r²SCAN gives MnSnN2 (space group I-42d) (remark: not the ground state) a frequency of the lowest Γ-point optical mode (negative values denote imaginary frequencies) of 144.4 cm-1. r²SCAN gives tetragonal Cu9Ga2Ge (space group P4/mmm, No. 123) a shear elastic modulus of 52.8 GPa, a Young's modulus of elasticity of 141 GPa, a ν of 0.34, a density ρ of 8.88 g/cm3, a bulk modulus under hydrostatic loading of 147 GPa and a universal anisotropy index (5G_V/G_R + K_V/K_R − 6) of 1.1. r²SCAN predicts that orthorhombic InAl2N3 (space group Cmc2_1, No. 36) (remark: signs depend on the cell's orientation) has an electronic part of the linear electro-optic coefficient r33 of -0.20 pm/V, an electronic part of the linear electro-optic coefficient r13 of 0.12 pm/V, an electronic part of the linear electro-optic coefficient r51 of 0.11 pm/V, an electronic part of the linear electro-optic coefficient r23 of -0.34 pm/V and an electronic part of the linear electro-optic coefficient r42 of -0.32 pm/V. BEEF-vdW predicts that Fe8Ag (space group I4/mmm) (no spin) (remark: doubtful: it includes the strain energy of another functional's geometry) has a ΔE relative to the FM-initialized calculation of 344.4 meV per Fe atom. r2SCAN+rVV10 gives tetragonal CaPbGeCl6 (space group P4_2nm, No. 102) a closest Ge–Cl contact distance of 2.63 Å, a closest Ca–Cl contact distance of 2.72 Å and a closest Pb–Cl contact distance of 2.86 Å. r2SCAN+rVV10 predicts that Sr2CaSnTe4 (space group P2/m) has a dE_g/dP of -104 meV/GPa, a computed change in band gap per unit volumetric strain of 4.13 eV, a computed volume deformation potential of the minimum direct band gap of -0.06 eV and a bulk modulus under hydrostatic loading of 39.8 GPa. GGA-PBEsol predicts that cubic Ba2AgAs (space group Fm-3m, No. 225) has a frequency of the lowest Γ-point optical mode (negative values denote imaginary frequencies) of 69.47 cm-1 and an optical anisotropy Δn (n_e − n_o) of 0.000. r²SCAN gives monoclinic CuInZrS3 (space group P2_1/m, No. 11) a m_e* (DOS) of 1.3 m0, an electron effective density of states (Nc) at 300 K of 3.8e+19 cm⁻³, a CB1–CB2 separation of 0.14 eV, an effective mass (holes) of 1.6 m0, a DOS effective mass m*_DOS (holes) of 3.2 m0 and a N_V (300 K) of 1.5e+20 cm⁻³. r²SCAN gives Ho2Rh12As7 (space group P-3) a shear elastic modulus of 63 GPa and a Young's modulus of elasticity of 170 GPa. r²SCAN gives hexagonal Na3Sc2Pb3 (space group P6_3/mcm, No. 193) a mean E_vac for a set of vacancies of 1.04 eV. r²SCAN gives tetragonal Mn2Co4AlSb (space group I4_1/amd, No. 141) a maximum atomic magnetic moment μ_max of 3.24 μ_B, a saturation magnetization of 1.19 T, an absolute value of the spin polarization at E_F of 75 % and an energy of the lowest non-ferromagnetic order relative to the ferromagnetic state of 140 meV per magnetic atom. r2SCAN+rVV10 predicts that trigonal TlInPaBr6 (space group P-31c, No. 163) has an energy above the convex hull of 44 meV atom⁻¹, a cohesive energy E_c of 3.60 eV per atom, a density ρ of 4.92 g/cm3 and a ΔE_f with SOC of -1.274 eV per atom. optB88-vdW gives hexagonal Rb6AsBi (space group P-6m2, No. 187) (remark: doubtful: it includes the strain energy of another functional's geometry) a heat of formation of -0.40 eV per atom. RPA@r2SCAN gives trigonal HgAlSCl (space group P3m1, No. 156) a heat of formation of -1.16 eV per atom. r2SCAN+rVV10 predicts that rhombohedral Rb2Na2HgAs2 (space group R-3m, No. 166) has a 4p-projected electron count per As site in the occupied bands of 4.6 and a centroid of the occupied As 4p PDOS (E_VBM = 0) of -1.01 eV. r²SCAN gives triclinic HoS2 (space group P-1, No. 2) (temperature: 300) a c-axis κ_lat at 300 K from first-principles Boltzmann transport (r²SCAN) of 3.15 W/(m·K). HSE gives trigonal Mg3In2GaAs3Se3 (space group P3m1, No. 156) a heat of formation of -0.85 eV per atom. r2SCAN+rVV10 gives RbNdMnTe3 (space group Cmcm) an electron effective mass along a of 1.1 m0, an effective electron mass in the c direction of 1.5 m0 and an electron effective mass along [010] of 5.5 m0. r²SCAN gives BaZnSn3 (space group I4mm) an average QTAIM atomic volume of Ba of 28.9 Å3, an average QTAIM atomic volume of Zn of 20.0 Å3 and an average QTAIM atomic volume of Sn of 31.5 Å3. r²SCAN predicts that monoclinic Ca3Hf2ZrN6 (space group C2/m, No. 12) (calculated at 300 K) has a cubic-to-harmonic force ratio in percent at classical thermal displacements of 11, a percent 4-phonon contribution to τ⁻¹ of heat-carrying phonons of 7 and a wave-like tunneling share of κ_L in percent of 5. r²SCAN predicts that BaPr2MnS5 (space group I4/mcm) has an average Bader charge of Ba of 1.54 e, an average Bader charge of Pr of 1.95 e, an average Bader charge of Mn of 1.17 e and an average Bader charge of S of -1.32 e. HSE gives C11H6N2O (space group P21/c) a computed smallest direct gap of 3.79 eV and a computed band gap with SOC of 3.79 eV. r²SCAN predicts that orthorhombic FeAlSi2 (space group Cmcm, No. 63) has a shear elastic modulus of 98.4 GPa, a Young's modulus of elasticity of 246 GPa, a ν of 0.25, a density ρ of 4.50 g/cm3, a bulk modulus under hydrostatic loading of 164 GPa and a universal anisotropy index (5G_V/G_R + K_V/K_R − 6) of 0.39. r²SCAN gives hexagonal Zr3IrPdAuZn3 (space group P-6, No. 174) an Im ε_inter at ħω = 3 eV of 13 and an Im ε_inter at ħω = 5 eV of 9.6.